CsAlSeS in Ama2 by PBEsol => V/N 35.0 Å³ per atom
Li7CdMn6Se7Br7 in P3 by r²SCAN+U+rVV10 => net magnetic moment μ 0.00 μB per atom
C10H12CdN4O4 in P-1, vacancy on the nitrogen sublattice (V_N), 2i site at (0.23, 0.12, 0.24) by r²SCAN+rVV10 with HSE06 band edges => number of unpaired electrons in the +1 charge state 0.00, number of unpaired electrons in the 0 charge state 1, number of unpaired electrons in the -1 charge state 0.00
PdSbO4 in I41md by r²SCAN+rVV10 => density 7.03 g/cm³, energy relative to competing phases -3 meV atom⁻¹, cohesion energy 4.19 eV per atom, N(EF) 0.12 per eV per atom
Sn3Si5Ge8 in R3m by MACE-MPA-0 (machine-learned potential) => single-crystal elastic constant C44 25.89 GPa, Poisson's ratio (Voigt–Reuss–Hill average) 0.306, empirical Vickers hardness estimate 4.314 GPa
Sr3ScSb3(0 1 0) surface in P21/c, Sb-terminated, with Sr, a half-occupied layer of Sr, a half-occupied layer of Sr and ScSb2 beneath by r²SCAN+rVV10 => E_surf 0.86 J m⁻²
Sr3ScHf2As6 in C2/m by r²SCAN+rVV10 => V/N 24.6 Å³ per atom
Ba2RuTaO6 in Fm-3m by r²SCAN+rVV10 => V/N 13.2 Å³ per atom
PtNiCuRu in Pmmm by HSE06 => V/N 12.7 Å³ per atom
YbRhIn in Pnma by r2SCAN => interband part of Im ε(ω) at a photon energy of 3 eV 13, interband part of Im ε(ω) at a photon energy of 5 eV 5.2
BaNiSn in P21/c by r2SCAN => Ba 5d PDOS at EF (states/eV/Ba atom) 0.22, Ni 3d PDOS at EF (states/eV/Ni atom) 0.29, Sn 5s PDOS at EF (states/eV/Sn atom) 0.015, Sn 5p PDOS at EF (states/eV/Sn atom) 0.34
hexagonal Gd2O2S in P-3m1, 155Gd Mössbauer spectrum by r2SCAN => Gd isomer shift relative to the SmPd3 source 0.51 mm/s, Gd quadrupole coupling constant 0.63 mm/s, EFG tensor eigenvalue Vzz for Gd 1.44 ×10²¹ V/m², electric field gradient asymmetry η at the gadolinium nucleus 0.01
ZnWN2 in P63mc by r²SCAN+SOC (remark: The undoped crystal's own electrons and holes change the coefficient by 10 μV/K or more up to 10¹⁹ per cm³ at 300 K, up to 10²⁰ at 600 K and up to 10²⁰ at 900 K, and the second set's often at heavier doping and lower temperature too. Those values, of which some even have their sign reversed, hang on the overlap, and on giving electrons and holes the same relaxation time. r2SCAN can close a real gap. HSE06 gives these bands a gap of 0.35 eV) => σ/τ (undoped, 300 K) 3.3 ×10¹⁸ per Ω m s, σ/τ (undoped, 600 K) 6.5 ×10¹⁸ per Ω m s, σ/τ (undoped, 900 K) 11 ×10¹⁸ per Ω m s
ordered Mo3Ge0.5Si0.5 in Pm-3 by r2SCAN => per-atom electron population of the occupied Si(3p) states 2.8, occupied Si 3p band center relative to the Fermi level -4.43 eV
ordered Ba1.5Sr0.5Si in Pmc21 by r2SCAN => √⟨u_a²⟩ of Si at 298 K 0.137 Å, square root of the b-axis mean-square displacement of Si at 298 K 0.130 Å, Si c-axis RMS displacement at 298 K 0.144 Å
TiMo3Se2Te6 in P3m1 by r²SCAN+rVV10 => density 6.992 g/cm³, ⟨dNN⟩ 2.671 Å, lattice constant a 3.532 Å, ⟨dNN⟩ (Ti site, 6-fold coordination) 2.660 Å